First-principles data

crystal; symmetry; method; mean Bader charge (Rb) [e]; mean Bader charge (As) [e]; mean Bader charge (F) [e]
Rb2(AsF6)F2; C2/m, No. 12; DFT (r2SCAN); 0.94; 3.27; -0.64